DFT results

crystal, space group, method, superconducting temperature at other mu star (0.10) [K], superconducting temperature at other mu star (0.16) [K]
YNi4Al, Cmmm, DFT-r2SCAN, 0.00, 0.00
Ta4GaC3, P63/mmc, DFT-r2SCAN, 2.2, 0.62
Sc2O, I41/amd, DFT-r2SCAN, 0.00, 0.00
CaNi2As2, I4/mmm, DFT-r2SCAN, 1.3, 0.45
Mg2PtAg, Fm-3m, DFT-r2SCAN, 0.00, 0.00
HfNiCuSi2, I-4m2, PBEsol + SOC, 0.00, 0.00
Zr2CuSb3, P-4m2, PBEsol + SOC, 0.83, 0.15
YRhGe, Pnma, DFT-r2SCAN, 0.47, 0.00
ullmannite-type PdSbTe, -, DFT-r2SCAN, 0.15, 0.00
MgAg2Cd, Fm-3m, DFT-r2SCAN, 0.00, 0.00
HfGa2, I41/amd, DFT-r2SCAN, 0.25, 0.00
Ir2P, Fm-3m, PBEsol + SOC, 0.00, 0.00